Simulation summary

| Crystal | Space group | Theory | net magnetic moment μ [μB/atom] |
|---|---|---|---|
| CaPdAsO6 | P312 | r2SCAN meta-GGA | 0.11 |
| Y4Cu2S | C2/m | r2SCAN meta-GGA | 0.00 |
| Sr5Bi2Te2 | P21/c | r2SCAN+rVV10 | 0.00 |
| orthorhombic InV₂O₅ | Cmcm, orthorhombic | r2SCAN+U | 0.38 |